Simulation summary

| formula | symmetry | system | theory | remark | result |
|---|---|---|---|---|---|
| C$_{12}$H$_{4}$N$_{2}$S$_{2}$ | P$\bar{1}$, No. 2 | - | r2SCAN+rVV10 shifted to the HSE06 gap | - | calculated absorption threshold measured from the band-gap energy 0.09 eV; photon energy at which the direct absorption coefficient reaches 10 μm⁻¹ 2.66 eV; absorption coefficient at 589 nm from direct transitions 0.85 per μm; ideal solar conversion efficiency of a 0.5 micron thick PV cell without phonon-assisted absorption 19.3 % |
| La5Y11O24 | P1 | - | DFT-r2SCAN | - | dimensionless Fröhlich coupling strength for electrons 2.14; electron polaron binding energy E$_{p}$ 152 meV; e⁻ polaron eff. mass 0.96 mₑ; mean longitudinal optical phonon energy 69 meV |
| Ag$_{6}$Pt$_{4}$F | P2/m, No. 10 | - | DFT-PBEsol | - | average volume per atom 15.9 Å3/atom |
| SnSbSe$_{2}$ | P2$_{1}$/m, No. 11 | - | DFT-PBEsol | - | density of states within about 0.2 eV of the Fermi energy 0.172 states/eV per atom |
| interface between Eu and 6H-SiC(0001) | - | - | r2SCAN with HSE06 band edges | this method failed its lab check | Φ$_{Bn}$ 0.64 eV; Φ$_{Bp}$ 2.26 eV |
| AuPt$_{5}$Fe$_{4}$ | P4/mmm, No. 123 | - | DFT-r2SCAN | - | volume-normalized absorption cross section of a small nanosphere in water (400–700 nm) 13 μm²/μm³; volume-normalized absorption cross section of a small nanosphere in water (700–1350 nm) 5.2 μm²/μm³ |
| rutile (TiO$_{2}$) | - | Nb–vacancy complex ($\mathrm{Nb_{Ti}}$–$\mathrm{Va_{Ti}}$) | DFT-HSE06 | sensitive to the host's soft mode; the host may rearrange around Nb_Ti–v_Ti(0) | metastable (0/-1) level relative to the valence band maximum 1.25 eV; metastable (0/-1) level's depth below the conduction band minimum 2.13 eV |
| BiTiZr | I4/mmm, No. 139 | - | DFT-r2SCAN | - | maximum integrated spin magnetization within an atomic sphere 0.85 μ_B; total energy of the lowest non-AM ordering minus that of the lowest AM ordering -13 meV per magnetic atom |
| hexagonal C(0001) on β-BaO$_{2}$H$_{2}$(001) | - | - | r2SCAN+rVV10 | this method failed a lab check: work of separation | work per unit area to separate the interface into two free surfaces 0.28 J/m^2 |
| TlCsO$_{2}$ | R$\bar{3}$m, No. 166 | - | DFT-r2SCAN | - | dimensionless Fröhlich coupling strength for electrons 1.33; electron polaron binding energy E$_{p}$ 63 meV; e⁻ polaron eff. mass 0.42 mₑ; mean longitudinal optical phonon energy 46 meV |
| CuCo2Se4 | C2/m | - | DFT-r2SCAN | - | Cu 3d partial density of states at the Fermi level per eV per Cu atom 0.29; Co 3d partial density of states at the Fermi level per eV per Co atom 0.43; Se 4p partial density of states at the Fermi level per eV per Se atom 0.40 |
| cubic TiPtGe(110) deposited on cubic GaAs(110) | - | - | r2SCAN+rVV10 with HSE06 band edges | - | valence band offset of TiPtGe with respect to GaAs 0.687 eV; conduction band offset of TiPtGe with respect to GaAs 0.885 eV |